Simulation summary

| crystal | method | remark | result |
|---|---|---|---|
| amorphous As0.13Se0.87 | r²SCAN+rVV10 | a learned potential made the glass; this method failed its lab check; its conductivities tend to be low | Allen–Feldman κ at 100 K 0.128 W/mK; Allen–Feldman κ at 150 K 0.134 W/mK; Allen–Feldman κ at 200 K 0.137 W/mK; Allen–Feldman κ at 250 K 0.138 W/mK; Allen–Feldman κ at 400 K 0.139 W/mK; Allen–Feldman κ at 500 K 0.140 W/mK |
| amorphous Si–B–C (8 at.% Si, 35 at.% B and 57 at.% C, density 2.946 g/cm³) | r²SCAN+rVV10 | a learned potential made the glass; the glass is under strong stress; this method failed its lab check; its conductivities tend to be low | Allen–Feldman κ at 600 K 2.45 W/mK |
| amorphous silicon-nitrogen-hydrogen (45 at.% Si, 15 at.% N and 40 at.% H, density 2.065 g/cm³) | r²SCAN+rVV10 | a learned potential made the glass; this method failed its lab check; its conductivities tend to be low | Allen–Feldman κ at 600 K 0.678 W/mK |
| amorphous Zr69Nb21Ge5Te5 oxide | r²SCAN+rVV10 | a learned potential made the glass; this method failed its lab check; its conductivities tend to be low | Allen–Feldman κ at 100 K 0.457 W/mK; Allen–Feldman κ at 150 K 0.649 W/mK; Allen–Feldman κ at 200 K 0.786 W/mK; Allen–Feldman κ at 250 K 0.883 W/mK; Allen–Feldman κ at 400 K 1.04 W/mK; Allen–Feldman κ at 500 K 1.09 W/mK |
| amorphous hafnium aluminum oxynitride (Al/(Hf+Al) = 0.45, N/(N+O) = 0.5) | r²SCAN+rVV10 | a learned potential made the glass; this method failed its lab check; its conductivities tend to be low | Allen–Feldman κ at 600 K 0.974 W/mK |
| amorphous Al56Si44 oxynitride with 50% N | r²SCAN+rVV10 | a learned potential made the glass; this method failed its lab check; its conductivities tend to be low | Allen–Feldman κ at 100 K 0.519 W/mK; Allen–Feldman κ at 150 K 0.827 W/mK; Allen–Feldman κ at 200 K 1.06 W/mK; Allen–Feldman κ at 250 K 1.24 W/mK; Allen–Feldman κ at 400 K 1.53 W/mK; Allen–Feldman κ at 500 K 1.63 W/mK |
| amorphous Sn0.46Ga0.35Zn0.19O1.64 | r²SCAN+rVV10 | a learned potential made the glass; this method failed its lab check; its conductivities tend to be low | Allen–Feldman κ at 600 K 0.977 W/mK |
| amorphous Ga30In10Te60 | r²SCAN+rVV10 | a learned potential made the glass; this method failed its lab check; its conductivities tend to be low | Allen–Feldman κ at 600 K 0.151 W/mK |